{"formula": "Tb5Tl3", "sg": "I4/mcm", "xc": "r2SCAN", "formation energy [eV/atom]": -0.46}
{"formula": "In2(BF4)F", "sg": "Cm", "xc": "r2SCAN+rVV10 and r2SCAN", "electron Frohlich coupling": 2.22, "electron polaron binding [meV]": 67, "electron polaron mass [m_e]": 0.28, "hole Frohlich coupling": 2.92, "hole polaron binding [meV]": 90, "hole polaron mass [m_e]": 0.42}
{"formula": "Au1 Na1 Pa1 Te3", "sg": "P2_1/m", "xc": "r2SCAN+rVV10", "energy above hull [meV/atom]": 42, "cohesive energy [eV/atom]": 4.05, "density [g/cm³]": 7.56, "formation energy with spin-orbit coupling [eV/atom]": -0.826}
{"formula": "K1 N2 O2 Sc1 Zr2", "sg": "P6_3mc", "xc": "r2SCAN", "volume [Å³/atom]": 12.9}